Computed values

| Compound | Space group | Theory | Remark | Result |
|---|---|---|---|---|
| rhombohedral Zr5N6F2 | R-3m | r2SCAN+rVV10 | - | unit cell volume (hexagonal axes, Z = 3) 467.6 Å³ |
| rhombohedral Ga2SeS | R3m | SevenNet-0+D3(BJ) (machine-learned potential) | - | cell volume V (hexagonal axes) 276.8 Å³; number of formula units Z 3 |
| rhombohedral intermetallic WNb2Mo4 | R3m | DFT-r2SCAN | - | conventional cell volume (hexagonal axes) 352.0 Å³; number of formula units Z 3 |
| tetragonal Sc4Ti2MgZnN2 | I4/mmm | PET-OMat-S (machine-learned potential) | - | volume of the conventional unit cell 331.0 Å³; number of atoms in the cell 20 |
| Cd3S2Se | Cm | MACE-MPA-0 (machine-learned potential) | - | volume of the unit cell 661.4 Å³; number of formula units Z 4 |
| orthorhombic Nb3HfO8 (niobium hafnium oxide) | Immm | DFT-PBEsol | - | volume of the conventional unit cell 571.3 Å³; number of formula units Z 4 |
| rhombohedral PtNi3O6 (platinum nickel oxide) | R3 | DFT-r2SCAN | not the ground state | cell volume (hexagonal axes) 291.1 Å³; number of formula units Z 3 |
| trigonal In3AlSb2As2 | P3m1 | PBEsol+D3(BJ) | - | unit cell volume 236.0 Å³; number of atoms in the cell 8 |